First-principles data

crystal	symmetry	method	remark	result
Nb4B2PtSe	P-6m2	DFT (r2SCAN)	-	density 9.238 g/cm³; mean distance to the nearest neighbour 2.381 Å; lattice constant a 3.310 Å; lattice constant c 12.64 Å; mean distance from the Pt site to its 12 nearest neighbours 3.040 Å
Bi(0001) on ZrO2(001) (tetragonal zirconia structure)	-	r2SCAN+rVV10	this method failed a lab check: a work of adhesion's change between two substrates	work of separation 0.38 J/m²; work of adhesion (at most twice the metal's surface energy) 0.38 J/m²
ScCuCsF6	Imma	r2SCAN+U	-	field gradient Vzz (Cs) 2.39 ×10²¹ V/m²; field gradient's asymmetry (Cs) 0.49; quadrupole coupling size (Cs) 0.199 MHz; highest NQR line (Cs) 0.041 MHz; field gradient Vzz (Cu) 29.6 ×10²¹ V/m²; field gradient's asymmetry (Cu) 0.04
In2Au15Ca2	R-3m	DFT (r2SCAN)	-	quadrupole coupling size (In) 191 MHz; highest NQR line (In) 31.9 MHz